formula; symmetry; theory; width of the hyperbolic energy window [eV]; C*; CIE L*; CIELAB a*; b* (yellowness/blueness); smallest principal value of ħω_p [eV]
SrIn4; Imma; r²SCAN; 0.00; 2; 90; 0.00; 2; 4.05
β-LiPb; Pm-3m; r2SCAN+rVV10; 0.00; 1; 99; 0.00; 1; 9.67
yttrium monotelluride; No. 194; r²SCAN; 0.00; 39; 69; 11; 37; 1.93
ScAl3B8; P6/mmm; r²SCAN; 0.00; 17; 74; 7; 16; 5.77
BaCu2Al; R-3m; r²SCAN; 0.00; 24; 83; -4; 23; 2.40
Mg-Pd-Zn compound MgPdZn2; No. 225; r²SCAN; 0.00; 22; 75; 22; 0.00; 8.56
LuAlB4 (lutetium aluminum boride); No. 65; r²SCAN; 0.00; 4; 74; 3; 2; 3.19
Ba-Rh-Pd-Pt compound BaRhPdPt3; No. 187; r²SCAN; 0.00; 1; 83; 1; 0.00; 3.62
Na-Li-Hg compound Na6Li2Hg; No. 129; r²SCAN; 0.00; 1; 96; 0.00; 1; 5.14
SnSb2; P-3m1; r²SCAN; 0.00; 0.00; 96; 0.00; 0.00; 9.82
K-Li-Au compound K4Li5Au; No. 139; r²SCAN; 0.00; 3; 90; 1; 2; 3.39
AuCu3-type LuGa3; -; r²SCAN; 0.00; 2; 87; -2; -1; 7.45
Sc2B; R-3m; r²SCAN; 0.00; 4; 72; 4; 0.00; 2.47
LuNiIn4; Cmcm; r²SCAN; 0.00; 2; 84; 1; 1; 3.25
Fe2P-type dipalladium silicide; -; r²SCAN; 0.00; 5; 77; 0.00; -5; 4.22
Na-Ti-Pt compound Na3TiPt2; No. 123; r²SCAN; 0.00; 8; 78; -2; 7; 3.59